Calculated properties

Q: What does r2SCAN meta-GGA give for NaBaCoH6 (F-43m)?
A: The cell volume is 433.8 Å³ and the number of formula units Z is 4.

Q: What does r2SCAN+rVV10 give for rhombohedral PbIn2Br6 (R3)?
A: The cell volume (hexagonal axes) is 868.9 Å³ and the number of atoms in the cell is 27.

Q: What does PET-OMat-S (machine-learned potential) give for tetragonal KPb2Br5 (I4/mcm)?
A: The cell volume is 1085 Å³ and the number of formula units Z is 4.

Task: estimate the PW91 result for B2 RuAl (Pm-3m).
Answer: cell volume (2 atoms) 27.36 Å³ and volume per atom 13.68 Å³

Task: estimate the r2SCAN meta-GGA result for manganese nickel nitride antiperovskite.
Answer: cell volume 58.40 Å³, number of atoms in the cell 5 and volume per atom 11.68 Å³

Task: estimate the GGA-PBE result for trigonal SrGeTeSe6 (P312).
Answer: cell volume 268.6 Å³ and number of atoms in the cell 9

Task: estimate the vdW-DF result for monoclinic PdHF6 (C2/m).
Answer: cell volume (16 atoms) 203.4 Å³

Task: estimate the MACE-MPA-0 (machine-learned potential) result for Sc3Ir2Cd3 (P-62m).
Answer: cell volume 156.4 Å³ and number of atoms in the cell 8